Crystal  Symmetry  Theory  Result
C15 HfMo$_{2}$  -  PET-OMat-S (machine-learned potential)  cell volume (Z = 8) 433.3 Å³
selenium  No. 152  PBEsol+D3(BJ)  cell volume (3 atoms) 67.09 Å³
Cs$_{4}$NaAgTa$_{2}$S$_{8}$  No. 22  MACE-MPA-0 (machine-learned potential)  cell volume 2284 Å³; number of formula units Z 4; volume per atom 35.68 Å³
CuZnCoFeS$_{4}$  No. 17  r2SCAN+rVV10  cell volume (16 atoms) 290.7 Å³
Ni$_{2}$AuGa  No. 123  hybrid DFT (HSE06)  cell volume (Z = 1) 51.84 Å³
Cu$_{3}$In$_{2}$AlO$_{6}$  No. 164  MACE-MPA-0 (machine-learned potential)  cell volume 155.5 Å³; number of atoms in the cell 12
Ag$_{2}$Cu$_{2}$O$_{3}$  No. 141  DFT (PBE)  cell volume (Z = 4) 385.3 Å³
NaHoTi$_{2}$O$_{6}$  No. 26  DFT (r2SCAN)  cell volume 219.2 Å³; number of atoms in the cell 20